Formula & Space group & Theory & Result \\
\hline
monoclinic Ag₂Ni₂TiO₅ & #6 & r²SCAN+U & unit cell volume (20 atoms) 235.4 Å³; volume per atom 11.77 Å³ \\
LiBeAsO3 & P-1 & hybrid DFT (HSE06) & unit cell volume 149.9 Å³; number of atoms in the cell 12 \\
tetragonal Hg₂ZnBeS₄ & #82 & DFT (r2SCAN) & conventional cell volume 333.0 Å³; number of atoms in the cell 16 \\
monoclinic EuPdAt₄O₁₂ & #5 & DFT (r2SCAN) & cell volume 531.0 Å³; number of formula units Z 2 \\
cubic Fr₂KInF₆ & #225 & DFT (r2SCAN) & cell volume V (Z = 4) 815.2 Å³ \\
SrYb2F6 & P-6 & r²SCAN+rVV10 & cell volume 117.7 Å³; number of atoms in the cell 9; volume per atom 13.08 Å³ \\
rhombohedral Rb₃Ac₃ThSe₈ & #166 & r²SCAN+rVV10 & conventional cell volume (hexagonal axes) 1691 Å³; number of atoms in the cell 45 \\
orthorhombic La₃Co & #62 & DFT (r2SCAN) & volume of the conventional unit cell (Z = 4) 478.9 Å³ \\